Calculated properties

Pd5AlSi (P4/mmm) by r²SCAN → states at the Fermi level 0.25 per eV per atom
Ag1 Ba1 La1 S1 Te2 (Cmcm) by r2SCAN+rVV10 → electrons per atom (filled shells, Ag 4d) 9.8, band centre from the valence band top (filled shells, Ag 4d) -3.92 eV, electrons per atom (filled shells, Ba 5p) 6.0, band centre from the valence band top (filled shells, Ba 5p) -12.98 eV, electrons per atom (filled shells, La 5d) 1.9, electrons per atom (filled shells, La 4f) 0.2
Al2 Ir1 Pd1 Sn2 Y3 (Amm2) by r²SCAN → quadrupole coupling size (Al) 11.0 MHz, highest NQR line (Al) 3.20 MHz, field gradient Vzz (Sn) -15.0 ×10²¹ V/m², field gradient's asymmetry (Sn) 0.37
Hf3 Sb2 Zn1 Zr3 (P-62m) by r²SCAN → mean Bader charge (Hf) 0.84 e, mean Bader charge (Zr) 1.03 e, mean Bader charge (Zn) -1.90 e, mean Bader charge (Sb) -1.86 e
Bi1 C1 Zr3 (Cmcm) by r²SCAN → permittivity at 633 nm (ε1) 2.6, permittivity at 633 nm (ε2) 16
Cl8 Sn3 Sr1 (Pm-3m) by r2SCAN+rVV10 → mean electron mass 0.46 electron masses
rhenium(0001) bonded to α-cristobalite-structured silica(101) by r2SCAN+rVV10 → spacing 2.30 Å
CsKAs2P (Fmmm) by r2SCAN+rVV10 → electrons per atom (filled shells, As 4p) 3.7, band centre from the valence band top (filled shells, As 4p) -3.09 eV, electrons per atom (filled shells, P 3p) 3.8, band centre from the valence band top (filled shells, P 3p) -3.19 eV
Hf1 Ir2 Ti1 (P4/mmm) by SevenNet-l3i5 (machine-learned potential) → bulk modulus 182 GPa
Zr12Zn3In (P4/mmm) by r²SCAN → mean Bader basin volume (Zr) 19.8 Å³, mean Bader basin volume (Zn) 23.1 Å³, mean Bader basin volume (In) 28.1 Å³
Mn3CoPtNi (P4mm) by WC → computed band gap 0.00 eV
Y4As3Se (I4/mmm) by r²SCAN → width of hyperbolic range 0.00 eV, mean interband ε2 from 800 to 2500 nm 1.0